DFT results

crystal, symmetry, theory, result
hexagonal Sc2Ge, P6_3/mmc, GGA-PBEsol, bulk modulus 87 GPa
Nb2VRe, Fm-3m, r²SCAN, volume 16.0 Å³ per atom